Simulation summary

compound; symmetry; functional; result
La₄Ni₃Ir; Pmm2; DFT (r2SCAN); "shear modulus 15.2 GPa; Young's modulus 42.2 GPa; Poisson ratio 0.39; density 8.30 g/cm³; hydrostatic bulk modulus 61.6 GPa; universal anisotropy index 1.8"
Fe₆CoSi; P4/mmm; DFT (r2SCAN); "shear modulus 86 GPa; Young's modulus 224 GPa"
HoIn; Pm3̄m; DFT (r2SCAN); "shear modulus 23.2 GPa; Young's modulus 62.0 GPa; Poisson ratio 0.34; density 9.02 g/cm³; hydrostatic bulk modulus 63.8 GPa; universal anisotropy index 7.8"
Ba₂Pd₆InGe; C2/m; DFT (r2SCAN); "shear modulus 25.6 GPa; Young's modulus 68.5 GPa; Poisson ratio 0.34; density 7.97 g/cm³; hydrostatic bulk modulus 69.4 GPa; universal anisotropy index 0.54"
Pt3Ga2Si4; P-3m1; DFT (r2SCAN); "shear modulus 34 GPa; Young's modulus 96 GPa"
Sr₂YZrAs₄; P2/m; r²SCAN+rVV10; "shear modulus 36.2 GPa; Young's modulus 91.9 GPa; Poisson ratio 0.27; density 5.21 g/cm³; hydrostatic bulk modulus 66.8 GPa; universal anisotropy index 1.5"
L12 Pd3Au; Pm-3m; DFT (r2SCAN); "shear modulus 48 GPa; Young's modulus 133 GPa"
Ag₂Au₈Ge; P4/mmm; DFT (r2SCAN); "shear modulus 21.7 GPa; Young's modulus 61.5 GPa; Poisson ratio 0.42; density 15.6 g/cm³; hydrostatic bulk modulus 126 GPa; universal anisotropy index 0.94"
C18H14O2N4; C2/c; r²SCAN+D4; "shear modulus 6 GPa; Young's modulus 15 GPa"
cupric chromate (CuCrO₄); Pnma; r²SCAN+U+rVV10; "shear modulus 36 GPa; Young's modulus 90 GPa"
Ca₄RuO₆; R3̄c; DFT (r2SCAN); "shear modulus 60 GPa; Young's modulus 153 GPa"
SrCa11; P4/mmm; DFT (r2SCAN); "shear modulus 8.6 GPa; Young's modulus 22.1 GPa; Poisson ratio 0.29; density 1.65 g/cm³; hydrostatic bulk modulus 17.2 GPa; universal anisotropy index 3.3"